Computed values

V₃B₂(110)/Te₄O₉(0001) interface / r2SCAN+rVV10 (remark: this method failed a lab check: work of separation) / work of interfacial separation: 3.77 J/m^2
Rh(111) on top of BaWO₄(001) (scheelite type) / r2SCAN+rVV10 (remark: this method failed a lab check: a work of adhesion's change between two substrates) / work of separation (WoS): 0.85 J/m^2 / W_adh (upper limit 2 × metal surface energy): 0.85 J/m^2 / Young's contact angle: 133 deg
P6/mmm NbB2(10-11) on Fm-3m Rb2Te(110) / r2SCAN+rVV10 (remark: this method failed a lab check: work of separation) / work of interfacial separation: 0.74 J/m^2
P21/c Bi2O3(010) on P63/mmc MoTe2(0001) / r2SCAN+rVV10 / work of interfacial separation: 0.261 J/m^2 / shortest nearest-neighbor distance across the interface: 3.29 Å / potential step due to the interface dipole: -0.0998 eV
W(110) on top of PbWO₄(101) (scheelite type) / r2SCAN+rVV10 (remark: this method failed a lab check: a work of adhesion's change between two substrates) / work of separation (WoS): 0.95 J/m^2 / W_adh (upper limit 2 × metal surface energy): 0.95 J/m^2 / Young's contact angle: 139 deg
AlInP₂(100) [zincblende (110)]/InGaO₃(11-20) interface / r2SCAN+rVV10 / work of interfacial separation: 1.80 J/m^2 / shortest nearest-neighbor distance across the interface: 1.72 Å / potential step due to the interface dipole: 1.49 eV
Zn₂SnO₄(101) [spinel (111)]/MgO₂H₂(0001) interface / r2SCAN+rVV10 / work of interfacial separation: 1.00 J/m^2 / shortest nearest-neighbor distance across the interface: 1.76 Å / potential step due to the interface dipole: 3.37 eV
HfSe₃(001)/Ca₃SiO(001) interface / r2SCAN+rVV10 / work of interfacial separation: 1.29 J/m^2 / shortest nearest-neighbor distance across the interface: 2.96 Å